HSE06 gives ordered Sc0.5In0.5N (space group Pna21) a magnetization M of 0.0 μB per atom.

r2SCAN predicts that ZnNbTi6 (space group P4/mmm) has a magnetization M of 0.5 μB per atom.

r2SCAN predicts that Ga4Pt3NiY2 (space group P-4m2) has a magnetization M of 0.0 μB per atom.

r2SCAN predicts that UAgSmO5 (space group C2/m) (remark: 4f moments left out; the magnetic order is undecided) has a magnetization M of 0.0 μB per atom.

r2SCAN gives AlRuCoV (space group F-43m) a magnetization M of 0.0 μB per atom.

r2SCAN+U+rVV10 gives SnGaF7 (space group P-1) a magnetization M of 0.0 μB per atom.

r2SCAN gives Gd4Ni6Al23 (space group C2/m) a magnetization M of 0.0 μB per atom.

r2SCAN+rVV10 predicts that UBaRb2Te4 (space group P2/m) has a magnetization M of 0.0 μB per atom.